Computed values

r2SCAN+rVV10 gives Cu3GeTe4 (I-42m) a D_calc of 6.23 g/cm³, a cohesive energy of 3.43 eV/atom and a density of states at the Fermi level of 0.41 per eV per atom.
HSE06 predicts that ordered Ba0.5Sr0.5Cd2O3 (C2/m) has a computed minimum vertical band gap of 2.311 eV.
r²SCAN gives TaAl (Cmcm) a real part of the relative permittivity at 633 nm of 1.8 and an ε″(633 nm) of 26.
r2SCAN+rVV10 gives Ir(111) on CaSnO3(001) (orthorhombic perovskite structure) (remark: this method failed a lab check: a work of adhesion's change between two substrates) a work of separation of 1.83 J m⁻², an interfacial work of adhesion (bounded above by 2γ of the metal) of 1.83 J m⁻² and an equilibrium wetting angle θ_eq of 112 °.
r2SCAN+rVV10 gives Cs2Hg3Ge2S8 (P-1) (at 300 K) a lattice contribution to the thermal conductivity along a within one grain of size 100 nm of 0.46 W/m·K, a lattice thermal conductivity along the b axis within a single 100 nm grain of 0.37 W/m·K and a single-grain lattice thermal conductivity κ_l (c axis, 100 nm grain) of 0.34 W/m·K.
mBEEF gives a neutral Al vacancy (site 3 of 4) in BaCa3Al8 (R3m) (48-atom cell) an electronic density of states near the Fermi level (within about 0.4 eV) of 0.473 states/eV per atom.
r²SCAN gives Ir2ZnSn (I4/mmm) an unscreened intraband plasma energy of 6.68 eV, a smallest principal Drude plasma energy ħω_p of 5.95 eV, a lowest plasmon energy of 19.77 eV, a quasi-static Q_LSPR (−ε_1/ε_2) at 633 nm of 0.02, a solar-weighted absorptance of an optically thick sample of 41 % and a daylight transmittance of a 10 nm film of 35 %.
r2SCAN+U+rVV10 gives LiTl2VBr6 (P-1) a V-projected spin moment magnitude from a calculation with spin-orbit coupling of 1.84 μ_B.
r²SCAN predicts that a (10-2) slab of Na3AlS3 (P21/c) (outermost layer Na, subsurface Na and 2 S) has a bulk CBM minus lowest unoccupied surface-state energy of 0.40 eV and an isotropic surface stress f (tensile positive) of 0.1 N/m.
r²SCAN predicts that PmSmTb2N4 (P2/m) (remark: 4f levels left out) has an E_above_hull of 9 meV/atom and a D_calc of 8.87 g/cm³.
r²SCAN predicts that the (110) surface of Hf2NbGe (P4/mmm) (4.9 Å film) has a work function of 4.44 eV.
GFN1-xTB (tight binding) gives B4P2AsSb (R3m) (at p = 6 GPa) a cell volume per atom of 12.9 Å³/atom.
BEEF-vdW gives Mg2In2I3BrCl2 (Fmmm) an orientationally averaged effective hole mass (harmonic average) of 0.670 m0 and a highest Gamma-point phonon wavenumber of the calculated cell of 315.4 cm^-1.
PBEsol+DMFT predicts that LiSrCrF6 (P312) has a maximum long-time d-shell magnetic moment in the paramagnetic phase of 2.933 μ_B and a largest instantaneous d-electron local moment of 3.014 μ_B.
r²SCAN predicts that the S(2p) photoemission peak of stibnite (antimony trisulfide) (reference: 2H-TaS2, in space group 194) has a binding energy relative to the valence band maximum of 160.73 eV, a core-level ΔE_b of -0.08 eV, a ΔBE (initial-state contribution) of -0.09 eV and a final-state relaxation component of ΔBE of 0.01 eV.
r²SCAN gives AgC4PN4F2 (Pbcm) a mean Ag Bader volume of 22.4 Å³, a mean C Bader volume of 11.2 Å³, a mean P Bader volume of 3.0 Å³, a mean N Bader volume of 22.2 Å³ and a mean F Bader volume of 15.7 Å³.
HSE06 predicts that a substitutional Sn impurity at the Bi site (Sn_{Bi}) in AgBi3O2(PO4)2 (P1) (crystallographic site 1a located at 0.18, 0.59, 0.07) has a (+/−) thermodynamic transition level above the valence band edge of 1.50 eV and a (+/−) thermodynamic transition level below the conduction band edge of 2.23 eV.
r2SCAN+rVV10 predicts that C12H8CuN10 (P21/c) has a dE_g/dP of -66.7 meV/GPa, a computed derivative of the band gap with respect to ln V of 1.18 eV, a computed V(∂E_g^dir/∂V) of 1.18 eV and a bulk modulus of 17.7 GPa.
r2SCAN+rVV10 predicts that a random solid solution of Ti0.524V0.476Te2 (P-3m1) has a mean absolute spin magnetic moment within Ti atomic spheres of 0.11 μ_B, a mean absolute spin magnetic moment within V atomic spheres of 1.71 μ_B and a mean absolute spin magnetic moment within Te atomic spheres of 0.07 μ_B.
r2SCAN+U predicts that rutile MnF2 (P42/mnm) has an electron DOS effective mass of 0.53 m0, a N_c at room temperature of 9.6e+18 per cm³, a gap to the next-higher conduction band in the same spin channel of 1.59 eV, a hole effective mass m_h* of 4.2 m0, a valence band DOS mass of 15 m0 and a hole effective density of states (Nv) at room temperature of 1.5e+21 per cm³.
r²SCAN predicts that LaGaF6 (R-3m) has a Ga 4p orbital occupancy per atom of 0.5, an occupied Ga 4p band center relative to the valence band maximum of -3.38 eV, a F 2p orbital occupancy per atom of 5.6 and an occupied F 2p band center relative to the valence band maximum of -1.94 eV.
MGGAC gives a substitutional Ag impurity at the Sr site (Ag_{Sr}) in orthorhombic strontium stannate (Pnma) (1/8 substitution) a net spin magnetic moment per cell of 1.029 μ_B and a max. atomic spin moment m_s of 0.418 μ_B.
r²SCAN gives ordered TiGe0.75Si0.25 (P21/m) a pressure shift rate of the highest-frequency vibrational mode of 4.6 cm-1/GPa, a mode Grüneisen parameter γ(ω_max) of 1.65, a lowest mode Grüneisen parameter γ_i, excluding modes below 50 cm-1 of 1.3 and a K of 140 GPa.
r²SCAN gives Rb3Pm2SmO6 (C2/m) an electron band mass of 0.61 m0.